Formula & Space group & System & Functional & γel [mJ/(mol K²)] \\
\hline
Nb5Ta4Co & P4/mmm & - & PBEsol+DMFT & 30.26 \\
TiRh6Al5(010) & #65 & 6.3 Å thick film & PBEsol+DMFT & 24.78 \\
Fe5NiAl6(010) & #65 & 12.1 Å thick film & PBEsol+DMFT & 94.34 \\
Cu2Co3In3 & #189 & - & PBEsol+DMFT & 74.264 \\
MnCo3 & #194 & -2% equibiaxial strain in (0001) & PBEsol+DMFT & 33.476 \\
MgLaNi2P2 & #164 & - & PBEsol+DMFT & 7.434 \\
CoPdAs & #62 & - & PBEsol+DMFT & 2.106 \\
SrNiGe3 & I4mm & (100) surface, 4.3 Å film & PBEsol+DMFT & 7.890 \\